Compound; Symmetry; Theory; K0 [GPa]
CaMg5P4; P-3m1; r2SCAN meta-GGA; 64
Sr2PdP2; C2/m; r2SCAN meta-GGA; 64
Ni2RhPt; I-4m2; r2SCAN meta-GGA; 236
Sc4RhPt3; P4/mmm; r2SCAN meta-GGA; 151
Ba2Pt6ZnSi; R-3m; r2SCAN meta-GGA; 109
Ba2Mg2SiGe; Pmc21; DFT (PBEsol); 37
Y2Cu3Zn; Cm; r2SCAN meta-GGA; 85
Ca8Ga2As2Se7; P-3m1; r2SCAN+rVV10; 56
Mg2CdZnTe4; P-4m2; PET-OMat-S+D3(BJ) (machine-learned potential); 39
Nb2W3Mo4; P-3m1; PET-OMat-S (machine-learned potential); 251
Ti2MoNi; P4/mmm; PET-OMat-S (machine-learned potential); 157
Ba5SrS2Se4; C2/m; MACE-MPA-0+D3(BJ) (machine-learned potential); 43
hexagonal antiperovskite Ba3BiN; -; r2SCAN+rVV10; 29
La2Pd3InGe4; P-4m2; r2SCAN meta-GGA; 103
La3Mo2O10; P1; r2SCAN+U; 97
Er2RuIn; P4/mmm; r2SCAN meta-GGA; 87
Fe7Ti3O15; P-1; r2SCAN+U; 194
TiTe (titanium monotelluride); P4/nmm; r2SCAN+D4; 46
Hf3SiC; Cmcm; DFT (PBEsol); 173
Na2ScO6I; R-3; DFT (PBEsol); 126
Pt4Cu3Al; I4/mmm; r2SCAN meta-GGA; 214
Mg4Rh2SnGe; P-6m2; r2SCAN meta-GGA; 93
SrBOF3; P21/c; r2SCAN meta-GGA; 57
Zn2MnNbO6; P1; r2SCAN+U; 167
Ca4NiZn3; Pmm2; r2SCAN meta-GGA; 37
SrCoB; P4/nmm; r2SCAN+rVV10; 59
Cs3Fe2S4; Pnma; r2SCAN+rVV10; 26
Ta2W4Ru; R-3m; DFT (PBEsol); 291
CaY2Sc; P4/mmm; r2SCAN meta-GGA; 34
Zr2CuP; Amm2; r2SCAN meta-GGA; 153
CaSn3Te4; I4/mmm; r2SCAN+rVV10; 46
CuMgNiO4; P-1; r2SCAN+U; 131